We ran r2SCAN+rVV10 on ZrTeSeS (P21/m) and found that its ρ × λ (worst axis) is 877 ×10⁻¹⁶ Ω m². When Zn3BeTe4 (P-43m, #215) (-1.5% (001) biaxial strain) is calculated with MACE-MPA-0 (machine-learned potential), the E_strain is 2.550 meV/atom and the mean biaxial stress (tension positive) is -0.982 GPa. When La2MgRh5B2 (P4/mbm) is calculated with r2SCAN, the unscreened free-carrier plasma energy ħω_p is 3.96 eV, the minimum Drude plasma frequency over polarization directions is 3.43 eV, the energy of the lowest plasmon mode is 12.70 eV, the solar energy absorption of an opaque layer is 46 %, the visible light transmission (VLT) through a 10 nm film is 30 % and the hyperbolic bandwidth is 0.00 eV. When Ga9K2Fr (I-4m2, #119) is calculated with r2SCAN, the avg. Bader vol. (Fr) is 37.0 Å³, the avg. Bader vol. (K) is 22.0 Å³ and the avg. Bader vol. (Ga) is 24.1 Å³. We ran r2SCAN on Lu3Se4O12F (P6_3, #173) (T = 300 K) and found that its a-axis lattice thermal conductivity of a single 100 nm grain is 0.76 W/(m K), its intragrain lattice thermal conductivity along b for a grain size of 100 nm is 0.76 W/(m K) and its intragranular κ_lat along the c axis (grain size 100 nm) is 1.5 W/(m K). When Pt3RhCo4 (P4/mmm, #123) (double counting: fixed, bands: r2scan, kelvin: 600) is calculated with r2SCAN+DMFT at 600 K with a fixed double counting, the spectral weight on magnetic ions normalised to the total at the poorer edge of the DMFT energy gap, assigned 0 if there is no gap or a broad band sets it is 0.00 %. When Mn2VS4 (P-1) (at 600 K) is calculated with r2SCAN, the 3rd-order/2nd-order force ratio in percent for thermal displacements with classical statistics is 27, the 100 × τ_4ph⁻¹/τ_total⁻¹ for heat-carrying modes is 15 and the 100 × κC/(κP + κC) is 8. When Al3Cu2NiZrY2 (Amm2, #38) is calculated with r2SCAN, the yttrium electric field gradient (Vzz) is -3.02 ×10²¹ V/m², the Y-site field-gradient asymmetry parameter is 0.75, the zirconium electric field gradient (Vzz) is -1.59 ×10²¹ V/m², the Zr-site field-gradient asymmetry parameter is 0.01, the magnitude of the Zr quadrupole coupling constant is 6.75 MHz and the highest Zr NQR frequency is 2.03 MHz. We ran r2SCAN on Ir12CoCr3 (P4/mmm, #123) and found that its N(EF) including spin-orbit coupling is 0.86 per eV per atom and its cohesive energy with SOC is 5.91 eV/atom. When GaIrSr4 (C2/c, #15) is calculated with r2SCAN, the Fermi-level DOS projected onto Sr 4d orbitals (per eV per Sr atom) is 0.28, the Fermi-level DOS projected onto Ir 5d orbitals (per eV per Ir atom) is 0.14, the Fermi-level DOS projected onto Ga 4s orbitals (per eV per Ga atom) is 0.012 and the Fermi-level DOS projected onto Ga 4p orbitals (per eV per Ga atom) is 0.42. When a calcium-on-sodium antisite in NaCaSiO4H (P2_1, #4) (at the allowed chemical potentials that minimize its formation energy) is calculated with r2SCAN with HSE06 band edges, the E_form at the VBM (q = +1) is -2.21 eV. We ran HSE06 on the scandium–vacancy pair moving on the tin sublattice in rutile SnO2 (P4_2/mnm, #136) (charge state -5) (remark: r2SCAN's barrier changed by -0.33 eV from the smaller supercell to the larger, so it may not be converged in the cell's size; The guest and the vacancy have formal charges of one sign, so they may repel, and be kept together only by the definition) and found that its energy barrier for three-dimensional migration is 2.51 eV and its peak energy of the highest guest-atom jump is 2.51 eV. When ZrCu2Ga (Fm-3m) is calculated with LDA, the V/N is 14.1 Å^3/atom. When Hf vacancy in monoclinic HfO2 (P21/c) is calculated with r2SCAN (remark: the host may rearrange around v_Hf(0); the host may rearrange around v_Hf(-1)), the (1-/0) charge transition level above the VBM is 1.12 eV. When the lithium–tin complex (Li_{Zn}–Sn_{Zn}) in ZnO is calculated with HSE06 (remark: a level of Li_Zn(0) may be missing; Li_Zn probably holds its hole too weakly here), the binding energy for EF at the VBM (positive if bound) is 0.97 eV and the binding energy for neutral pair from neutral constituents (positive if bound) is 3.29 eV. When ordered Ge1.5Sn1.5C (Cm, #8) is calculated with PBEsol, the speed of sound (shear waves, polycrystal) is 2.565 km s⁻¹ and the elastic-constant Debye temperature TD is 313.0 K. We ran r2SCAN on the (0001) surface of La6Rh5 (P-31m) and found that its WF is 2.93 eV. When BaPdBiSb (Cmcm) is calculated with r2SCAN+rVV10, the N(EF) including spin-orbit coupling is 0.31 per eV per atom. We ran r2SCAN shifted to the HSE06 gap on Na2CN2 (C2/m, #12) and found that its refractive index along the b axis at 589 nm is 1.53, its real part of the refractive index at 589 nm with the electric field 18° off the a axis is 1.54 and its refractive index n for 589 nm light polarised at 37° to the c axis is 2.11. When ordered In0.25Al0.75S (P6_3/mmc, #194) is calculated with r2SCAN+rVV10, the ΔHf is -0.91 eV/atom. When a neutral Zn vacancy in MgZn3Se4 (I-42m) (site 2b at 0 0 0.5, Zn-rich) is calculated with r2SCAN, the unrelaxed formation energy E_f is 4.12 eV and the ΔM_net is 1.9 Bohr magnetons. We ran DD-RSH-CAM on a chlorine monovacancy in Cs2GeCl6 (Fm-3m, #225) and found that its (0/1+) charge transition level above the VBM is 4.22 eV, its (0/1+) charge transition level below the CBM is 1.28 eV, its (1-/0) charge transition level above the VBM is 4.52 eV and its (1-/0) charge transition level below the CBM is 0.97 eV. We ran r2SCAN+rVV10 on a neutral Mo-on-V antisite (site 1 of 2) in V2ReMoS8 (Pmm2) (24-atom cell) and found that its average outward relaxation of the first-neighbor shell around the defect is 0.046 angstrom and its largest displacement of a host atom is 0.048 angstrom. We ran r2SCAN on the (111) surface of AuBe5-type Cu5Lu (Cu-terminated, with Cu and Lu beneath and, on the other side, terminated by 3 Cu, with Lu beneath) and found that its average surface formation energy is 1.57 J m-2 and its mean tensile surface stress τ (in-plane average) is 0.4 N/m. We ran MS-PBEl on a neutral technetium-on-thallium antisite in TcTl2Cl6 (Fm-3m, #225) (pure-element reservoirs, 36-atom supercell) (remark: doubtful: it includes the strain energy of another functional's geometry) and found that its formation energy E_f is 7.12 eV. When GaIn2SbAs2 (I-4m2, #119) is calculated with r2SCAN, the lowest optical-branch frequency at the BZ center (negative for an imaginary mode) is 42.95 cm-1, the κl,avg (300 K) is 10.00 W/(m K), the κph(300 K) perpendicular to the c axis is 11.03 W/(m K), the lattice thermal conductivity parallel to c (300 K) is 7.938 W/(m K) and the directionally averaged lattice thermal conductivity at 300 K without isotope scattering is 10.05 W/(m K). When Rb2Zn3GeP4 (C222) is calculated with r2SCAN, the density ρ is 4.07 g cm⁻³, the E_hull (compound itself excluded from the hull) is 38 meV/atom and the cohesive energy Ec is 2.74 eV/atom. When Ta6O13 (C2/m, #12) is calculated with r2SCAN, the plasma frequency ωp is 2.80 eV, the root-mean-square Fermi velocity is 3.55 ×10⁵ m/s, the electrical resistivity times electron MFP is 25.7 ×10⁻¹⁶ Ω m², the minimum plasma frequency is 0.73 eV, the largest principal plasma frequency is 4.28 eV and the ρ × λ (best axis) is 11.9 ×10⁻¹⁶ Ω m². We ran HSE06 on Zn2P2Se6 (R-3, #148) and found that its ΔHf is -0.40 eV/atom. When Cr3N2 (R-3m, #166) (same cell size and shape as Mo3N2) is calculated with r2SCAN, the mean nearest-neighbour (NN) spacing is 2.053 angstrom and the average distance from the Cr site to its first coordination shell is 2.096 angstrom. We ran r2SCAN on CeZnSbO (P4/nmm) and found that its ΔHf is -1.88 eV/atom. We ran r2SCAN on Zn4AgPdLa2 (Amm2, #38) and found that its C11 is 93.2 GPa, its C12 is 71.3 GPa, its C13 is 49.4 GPa, its C22 is 123 GPa, its C23 is 52.1 GPa and its C33 is 136 GPa.